Calculated properties

Hf-Pd-Cu compound Hf₆PdCu (C2/m), Cd_Cu, 1/4 substitution by BEEF-vdW (remark: doubtful: it includes the strain energy of another functional's geometry) => ΔE_sub 0.57 eV
cobalt manganese oxide Co₃MnO₈ (P6₃mc) by r2SCAN+SOC => cobalt orbital moment m_orb for S ∥ c 0.017 μ_B, manganese orbital moment m_orb for S ∥ c -0.013 μ_B, cobalt orbital moment m_orb for S ∥ a 0.040 μ_B, manganese orbital moment m_orb for S ∥ a -0.015 μ_B
O8 Si1 Zr3 (I4̄2m), Siᵢ, optimal growth conditions for forming the defect by r2SCAN with HSE06 band edges (remark: further charges may be stable) => defect formation energy at mid-gap 0.26 eV
BaAg2AlS4 (I222) by r²SCAN => DOS at the Fermi level 0.42 per eV per atom
C1 Nb3 S3 (P2₁/m) by r²SCAN => unscreened Drude plasma frequency ħω_p 2.71 eV, lowest principal unscreened plasma frequency 1.07 eV, lowest volume plasmon energy E_p 21.96 eV, α_s (opaque sample) 51 %, T_vis of a 10 nm film 29 %, width of the energy range where the principal components of Re ε differ in sign 0.37 eV
Pnma LaYO3(100) on Pm-3m Ca3PN(110) by r2SCAN+rVV10 with HSE06 band edges => E_v(LaYO₃) - E_v(Ca₃PN) -3.59 eV, E_c(LaYO₃) - E_c(Ca₃PN) 1.15 eV
C₁₃H₉Cl₂N₅ (P1̄) by r2SCAN+rVV10 shifted to the HSE06 gap => refractive index at 589 nm at 41° to the c axis 1.66, refractive index at 589 nm for light polarized at 48° to b 1.95, real part of the refractive index at 589 nm with the electric field 37° off the a axis 2.02
fergusonite HoTaO₄ (C2/c) by HSE06 (remark: 4f levels left out) => calculated bandgap energy 5.75 eV